MgAg$_6$Al$_5$ (space group Cmmm) by r2SCAN → energy above the convex hull 63 meV atom⁻¹, cohesive energy (E$_{coh}$) 3.09 eV per atom, electronic DOS g(E$_F$) 0.28 per eV per atom, unrenormalized Sommerfeld coefficient γ$_0$ 7.9 mJ/(mol K²), ρ 6.72 g cm⁻³